formula & space group & lab value & theory & remark & result \\
\hline
LiCu3SiSe4 & Pnma, no. 62 & - & r2SCAN meta-GGA & - & density 5.21 g/cm³; energy above competing phases 46 meV/atom; cohesive energy 3.60 eV/atom \\
Ir3Sb3Te8 & Cmcm, no. 63 & - & r2SCAN meta-GGA & - & density 7.55 g/cm³; cohesive energy 3.60 eV/atom; states at Fermi level 0.216 per eV per atom \\
magnesium metaphosphate & C2/c, no. 15 & MgP2O6 (amorphous): density 2.43 g/cm³ (melt-quenched glass) & r2SCAN meta-GGA & - & density 2.98 g/cm³; energy above competing phases -41 meV/atom; cohesive energy 5.43 eV/atom \\
LaCo2Ge2 & I4/mmm, no. 139 & - & r2SCAN meta-GGA & - & density 7.70 g/cm³; energy above competing phases -12 meV/atom; cohesive energy 4.77 eV/atom; states at Fermi level 0.64 per eV per atom \\
glassy Ge41As20Te31Se8 & - & - & r²SCAN+rVV10 & a learned potential made the glass & density 5.20 g/cm³ \\
glassy 71SiO2–29BaO (mol%) & - & - & r²SCAN+rVV10 & a learned potential made the glass & density 3.46 g/cm³ \\
glassy Hf0.93Al0.07O1.174N0.527 & - & - & r²SCAN+rVV10 & a learned potential made the glass & density 9.65 g/cm³ \\
CsY10O10 & I4/mmm, no. 139 & - & r²SCAN+rVV10 & - & density 3.95 g/cm³; energy above competing phases 90 meV/atom; cohesive energy 6.48 eV/atom; states at Fermi level 0.42 per eV per atom \\
MgYNiCu & F-43m & - & r2SCAN meta-GGA & - & density 5.623 g/cm³; mean distance to the nearest neighbour 2.827 Å; lattice constant a 6.528 Å; mean distance from the Y site to its 8 nearest neighbours 2.827 Å \\
BiSbOS2 & Ima2, no. 46 & - & DFT (PBEsol) & - & density 6.583 g/cm³; mean distance to the nearest neighbour 2.409 Å; lattice constant a 5.585 Å; lattice constant b 6.748 Å; lattice constant c 11.00 Å; mean distance from the Sb site to its 2 nearest neighbours 2.229 Å \\
CaAg2F12 & P-4m2, no. 115 & - & r²SCAN+rVV10 & - & density 3.57 g/cm³ \\
Ta3B & R-3c, no. 167 & - & r2SCAN meta-GGA & - & density 14.50 g/cm³; energy above competing phases 325 meV/atom; cohesive energy 7.66 eV/atom; states at Fermi level 0.82 per eV per atom \\
CaInGaO4 & Pnma, no. 62 & - & r2SCAN meta-GGA & - & density 4.99 g/cm³; energy above competing phases -7 meV/atom; cohesive energy 5.04 eV/atom \\
NiAgPd2Al2 & P3m1, no. 156 & - & DFT (PBEsol) & - & density 8.612 g/cm³; mean distance to the nearest neighbour 2.535 Å; lattice constant a 4.220 Å; lattice constant c 5.419 Å; mean distance from the Al site to its 14 nearest neighbours 2.811 Å \\
glassy Ge32As12Se28Te28 & - & - & r²SCAN+rVV10 & a learned potential made the glass & density 4.87 g/cm³ \\
Ge2SiS6 & Ibam & - & r²SCAN+rVV10 & - & density 2.67 g/cm³; energy above competing phases 33 meV/atom; cohesive energy 3.97 eV/atom \\
Li2PbGeS4 & I-42m, no. 121 & density 4.244 g/cm³ (tetragonal, 173 K, calculated from X-ray cell) & r2SCAN meta-GGA & - & density 4.18 g/cm³; energy above competing phases -14 meV/atom; cohesive energy 3.66 eV/atom \\
glassy 51.5Ta2O5–48.5HfO2 (mol%) & - & - & r²SCAN+rVV10 & a learned potential made the glass & density 7.80 g/cm³ \\
half-Heusler ZrRuTe & - & - & r2SCAN meta-GGA & - & density 8.47 g/cm³ \\
Ag6VF12 & R-3, no. 148 & - & r2SCAN meta-GGA & - & density 5.41 g/cm³; energy above competing phases 17 meV/atom; cohesive energy 3.45 eV/atom; states at Fermi level 0.33 per eV per atom \\
Na2WTcO6 & P21/c, no. 14 & - & r²SCAN+U & - & density 6.28 g/cm³ \\
MgSn3As2Br2 & R-3m, no. 166 & - & r²SCAN+rVV10 & - & density 4.81 g/cm³; energy above competing phases 112 meV/atom; cohesive energy 3.24 eV/atom; states at Fermi level 0.13 per eV per atom \\
Ti4PbC2Se & P-6m2, no. 187 & - & r2SCAN meta-GGA & - & density 7.178 g/cm³; mean distance to the nearest neighbour 2.323 Å; lattice constant a 3.240 Å; lattice constant c 12.77 Å; mean distance from the Ti site to its 3 nearest neighbours 2.161 Å \\
Lu3Ni6Al2 & Im-3m, no. 229 & - & r2SCAN meta-GGA & - & density 9.28 g/cm³; energy above competing phases -35 meV/atom; cohesive energy 4.96 eV/atom; states at Fermi level 0.47 per eV per atom \\